compound, symmetry, functional, center-to-center distance between adjacent layers in the bulk [angstrom], shortest distance between atoms in adjacent layers [angstrom]
C2H3AgN6O2, P21/c, r²SCAN+rVV10, 10.40, 2.41